First-principles data

When AcNpPO2 (Cmcm, orthorhombic) is calculated with DFT (r2SCAN), the formation energy from the elements is -2.9 eV/atom.
We ran rMS-RPBEl on SbB3P2As2 (P3m1, trigonal) and found that its formation energy from the elements is -0.1 eV/atom.
We ran PBE+D3 on In2BP3O12 (P63/m, hexagonal) and found that its formation energy from the elements is -2.1 eV/atom.
When In2Al2GaAs4Sb (Imm2) is calculated with WC (remark: doubtful: it includes the strain energy of another functional's geometry), the formation energy from the elements is -0.3 eV/atom.
When Y2Ge3 (Immm, orthorhombic) is calculated with DFT (r2SCAN), the formation energy from the elements is -0.8 eV/atom.
When SrBiCoRuO6 (Pc, monoclinic) is calculated with r2SCAN+U, the formation energy from the elements is -1.7 eV/atom.
We ran r2SCAN+rVV10 on Na6I5Cl (C2/m, monoclinic) and found that its formation energy from the elements is -1.6 eV/atom.
When Ba3V4O13 (C2/c, monoclinic) is calculated with r2SCAN+D3, the formation energy from the elements is -3.0 eV/atom.